{"formula": "Ba-Zn-Ga compound BaZnGa2", "sg": "R-3m, no. 166", "xc": "r²SCAN", "resistivity times mean free path along worst axis [×10⁻¹⁶ Ω m²]": 26.4}
{"formula": "titanium tantalum antimonide (TiTa2Sb)", "sg": "P4_2/mmc, no. 131", "xc": "r²SCAN", "resistivity times mean free path along worst axis [×10⁻¹⁶ Ω m²]": 15.7}
{"formula": "SrFeGa4", "sg": "Pmma", "xc": "r²SCAN", "resistivity times mean free path along worst axis [×10⁻¹⁶ Ω m²]": 55.5}
{"formula": "Ca2Pd7InP3", "sg": "I-4m2", "xc": "r²SCAN", "resistivity times mean free path along worst axis [×10⁻¹⁶ Ω m²]": 55.3}
{"formula": "Ca2PtAg", "sg": "P21/m", "xc": "r²SCAN", "resistivity times mean free path along worst axis [×10⁻¹⁶ Ω m²]": 31.0}
{"formula": "La2Pd3Sn2", "sg": "C2/m", "xc": "r²SCAN", "resistivity times mean free path along worst axis [×10⁻¹⁶ Ω m²]": 48.1}
{"formula": "Cr-Fe-Ir compound CrFeIr6", "sg": "P4/mmm, no. 123", "xc": "r²SCAN", "resistivity times mean free path along worst axis [×10⁻¹⁶ Ω m²]": 8.58, "spin polarisation of current [%]": -16}
{"formula": "Ca-Pt-In compound Ca2Pt2In3", "sg": "C2/m, no. 12", "xc": "r²SCAN", "resistivity times mean free path along worst axis [×10⁻¹⁶ Ω m²]": 25.6}
{"formula": "Y-Pt compound Y5Pt6", "sg": "Cmmm, no. 65", "xc": "r²SCAN", "resistivity times mean free path along worst axis [×10⁻¹⁶ Ω m²]": 27.7}
{"formula": "neptunium palladium silicide (NpPd2Si2)", "sg": "I4/mmm, no. 139", "xc": "r²SCAN", "resistivity times mean free path along worst axis [×10⁻¹⁶ Ω m²]": 16.7}
{"formula": "magnesium scandium sulfide (Mg3Sc4S8)", "sg": "C2/m, no. 12", "xc": "r²SCAN", "resistivity times mean free path along worst axis [×10⁻¹⁶ Ω m²]": 28.9}
{"formula": "BiTeO4", "sg": "C2/c, no. 15", "xc": "r²SCAN", "resistivity times mean free path along worst axis [×10⁻¹⁶ Ω m²]": 104}
{"formula": "RhPt6Zn", "sg": "P4/mmm", "xc": "r²SCAN", "resistivity times mean free path along worst axis [×10⁻¹⁶ Ω m²]": 7.22, "spin polarisation of current [%]": 17}
{"formula": "Sc-Cu-Ga compound Sc4Cu3Ga16", "sg": "P4/mmm, no. 123", "xc": "r²SCAN", "resistivity times mean free path along worst axis [×10⁻¹⁶ Ω m²]": 22.8}
{"formula": "thorium aluminum silicide (Th2AlSi2)", "sg": "Immm, no. 71", "xc": "r²SCAN", "resistivity times mean free path along worst axis [×10⁻¹⁶ Ω m²]": 19.3}
{"formula": "La4C5Cl2", "sg": "C2/m, no. 12", "xc": "r²SCAN", "resistivity times mean free path along worst axis [×10⁻¹⁶ Ω m²]": 44.0}
{"formula": "Mn-Co compound Mn3Co", "sg": "Immm, no. 71", "xc": "r²SCAN", "resistivity times mean free path along worst axis [×10⁻¹⁶ Ω m²]": 20.5}
{"formula": "Y-Cu-Ga compound Y2Cu5Ga5", "sg": "Pmmm, no. 47", "xc": "r²SCAN", "resistivity times mean free path along worst axis [×10⁻¹⁶ Ω m²]": 15.0}
{"formula": "La7C2Bi3", "sg": "Cmmm, no. 65", "xc": "r2SCAN+rVV10", "resistivity times mean free path along worst axis [×10⁻¹⁶ Ω m²]": 123}
{"formula": "YNb3Fe8", "sg": "P3m1", "xc": "r²SCAN", "resistivity times mean free path along worst axis [×10⁻¹⁶ Ω m²]": 18.3, "spin polarisation of current [%]": 5}
{"formula": "copper nickel sulfide (Cu4NiS4)", "sg": "I-42m, no. 121", "xc": "r²SCAN", "resistivity times mean free path along worst axis [×10⁻¹⁶ Ω m²]": 33.6}
{"formula": "barium nickel phosphide (BaNi2P4)", "sg": "Fddd, no. 70", "xc": "r²SCAN", "resistivity times mean free path along worst axis [×10⁻¹⁶ Ω m²]": 35.0}
{"formula": "Ti-V-Mo compound Ti2V2Mo3", "sg": "R-3m, no. 166", "xc": "r²SCAN", "resistivity times mean free path along worst axis [×10⁻¹⁶ Ω m²]": 10.6, "spin polarisation of current [%]": 20}
{"formula": "Mg-Pt-Ga-Al compound Mg4Pt2GaAl", "sg": "P-6m2, no. 187", "xc": "r²SCAN", "resistivity times mean free path along worst axis [×10⁻¹⁶ Ω m²]": 35.9}
{"formula": "Pd-Cu-Sn compound PdCu6Sn", "sg": "P-6m2, no. 187", "xc": "r²SCAN", "resistivity times mean free path along worst axis [×10⁻¹⁶ Ω m²]": 13.9}
{"formula": "Ti-Nb-Rh compound Ti6NbRh5", "sg": "Immm, no. 71", "xc": "r²SCAN", "resistivity times mean free path along worst axis [×10⁻¹⁶ Ω m²]": 22.4}
{"formula": "Y-Pd-Cu compound Y2Pd3Cu2", "sg": "C2/m, no. 12", "xc": "r²SCAN", "resistivity times mean free path along worst axis [×10⁻¹⁶ Ω m²]": 26.3}
{"formula": "Nb-Mn-Sn compound NbMnSn4", "sg": "P6_222, no. 180", "xc": "r²SCAN", "resistivity times mean free path along worst axis [×10⁻¹⁶ Ω m²]": 44.6, "spin polarisation of current [%]": -2}
{"formula": "Ca-Cu-Ag compound Ca4CuAg3", "sg": "Pmm2, no. 25", "xc": "r²SCAN", "resistivity times mean free path along worst axis [×10⁻¹⁶ Ω m²]": 19.4}
{"formula": "CrMnCo4", "sg": "C2/m", "xc": "r²SCAN", "resistivity times mean free path along worst axis [×10⁻¹⁶ Ω m²]": 16.1, "spin polarisation of current [%]": 50}
{"formula": "Sc3NiZn8", "sg": "R3m", "xc": "r²SCAN", "resistivity times mean free path along worst axis [×10⁻¹⁶ Ω m²]": 19.6}